With PBEsol+SOC, we obtain for Au3Sc [Pmmn, No. 59] an a-axis resistivity at room temperature of 14 micro-ohm cm, a 300 K resistivity in the b direction of 19 micro-ohm cm and a ρc(300 K) of 24 micro-ohm cm.
With r2SCAN meta-GGA, we obtain for AlZr2C [R-3m, No. 166] an a-axis resistivity at room temperature of 18 micro-ohm cm and a ρc(300 K) of 80 micro-ohm cm.
With PBEsol+SOC, we obtain for Sc3Sb2Te [P63/mmc, No. 194] an a-axis resistivity at room temperature of 19 micro-ohm cm and a ρc(300 K) of 120 micro-ohm cm.
With PBEsol+SOC, we obtain for Sc2SiTe [R-3m, No. 166] an a-axis resistivity at room temperature of 18 micro-ohm cm and a ρc(300 K) of 21 micro-ohm cm.
Calculations on ScGe2 [I41/amd] with r2SCAN meta-GGA yield an a-axis resistivity at room temperature of 18 micro-ohm cm and a ρc(300 K) of 68 micro-ohm cm.
Calculations on SnPtSi [R-3m, No. 166] with PBEsol+SOC yield an a-axis resistivity at room temperature of 15 micro-ohm cm and a ρc(300 K) of 37 micro-ohm cm.
With DFT (PBEsol), we obtain for Cu3Mn [Pm-3m, No. 221] an a-axis resistivity at room temperature of 13 micro-ohm cm and a ρc(300 K) of 21 micro-ohm cm.
With r2SCAN meta-GGA, we obtain for TbCoSi3 [I4mm] an a-axis resistivity at room temperature of 20 micro-ohm cm and a ρc(300 K) of 27 micro-ohm cm.
Calculations on AlZn2Rh4Zr [P4/mmm, No. 123] with r2SCAN meta-GGA yield an a-axis resistivity at room temperature of 9.3 micro-ohm cm and a ρc(300 K) of 7.8 micro-ohm cm.
When Al3Mn (phase not stated) is measured, the resistivity is 500 μΩ cm. With DFT (PBEsol), we obtain for Al3Mn [I4/mmm, No. 139] an a-axis resistivity at room temperature of 27 micro-ohm cm and a ρc(300 K) of 45 micro-ohm cm.
Calculations on Ga5Zr3 [Cmcm, No. 63] with r2SCAN meta-GGA yield an a-axis resistivity at room temperature of 48 micro-ohm cm, a 300 K resistivity in the b direction of 43 micro-ohm cm and a ρc(300 K) of 32 micro-ohm cm.
With r2SCAN meta-GGA, we obtain for Al3Zr5C [P63/mcm, No. 193] an a-axis resistivity at room temperature of 270 micro-ohm cm and a ρc(300 K) of 46 micro-ohm cm.
With r2SCAN meta-GGA, we obtain for Zr3S [Cmcm, No. 63] an a-axis resistivity at room temperature of 60 micro-ohm cm, a 300 K resistivity in the b direction of 63 micro-ohm cm and a ρc(300 K) of 79 micro-ohm cm.
With PBEsol+SOC, we obtain for ZrHf2N2 [R-3m, No. 166] an a-axis resistivity at room temperature of 57 micro-ohm cm and a ρc(300 K) of 31 micro-ohm cm.
With r2SCAN meta-GGA, we obtain for Nb2GaC [R3m] an a-axis resistivity at room temperature of 15 micro-ohm cm and a ρc(300 K) of 76 micro-ohm cm.
Calculations on Sn2ZnNiLa [P4/nmm, No. 129] with r2SCAN meta-GGA yield an a-axis resistivity at room temperature of 16 micro-ohm cm and a ρc(300 K) of 59 micro-ohm cm.
With PBEsol+SOC, we obtain for TlPdLa [P-62m, No. 189] an a-axis resistivity at room temperature of 100 micro-ohm cm and a ρc(300 K) of 56 micro-ohm cm.
Calculations on Pt5Pd2Mn [I4/mmm, No. 139] with DFT (PBEsol) yield an a-axis resistivity at room temperature of 9.2 micro-ohm cm and a ρc(300 K) of 15 micro-ohm cm.
Calculations on RuBaP [P4/nmm, No. 129] with r2SCAN meta-GGA yield an a-axis resistivity at room temperature of 39 micro-ohm cm and a ρc(300 K) of 72 micro-ohm cm.